First-principles data

r²SCAN+rVV10 predicts that Bi₂CuScSe₅ (Cmc2₁) has a conventional cell volume (36 atoms) of 899.6 Å³ and a volume per atom of 24.99 Å³. r2SCAN predicts that NbOsSn (F-43m) has a volume of the conventional unit cell (Z = 4) of 241.2 Å³. r²SCAN+rVV10 gives Y6SnTe2Se3 (C2/m) a unit cell volume of 634.8 Å³ and a number of formula units Z of 2. r2SCAN gives ScLiHfSe₄ (Imma) a unit cell volume of 677.4 Å³ and a number of atoms in the cell of 28. AM05 gives Li₂PBiO₆ (R3) a unit cell volume (hexagonal axes) of 316.5 Å³ and a number of formula units Z of 3. AM05 gives La₃Ge (I4/mmm) a unit cell volume of 221.4 Å³, a number of formula units Z of 2 and a volume per atom of 27.67 Å³. r2SCAN gives Cr3GaC2 (P63/mmc) a cell volume V (12 atoms) of 129.3 Å³. PBEsol gives ordered Sn₀.₅Ge₀.₅ (P6₃mc) a cell volume V of 116.5 Å³ and a number of atoms in the cell of 4. r²SCAN-L gives C40 chromium disilicide a unit cell volume (9 atoms) of 105.1 Å³ and a volume per atom of 11.68 Å³. PBEsol predicts that BaAgZn₆ (P4/mmm) has a cell volume V (8 atoms) of 159.2 Å³. PBEsol predicts that Ga₃Y₄BN₈ (P3m1) has a conventional cell volume of 223.8 Å³, a number of atoms in the cell of 16 and a volume per atom of 13.99 Å³. r2SCAN gives CaVCrB6 (Imm2) a cell volume V (Z = 2) of 169.0 Å³.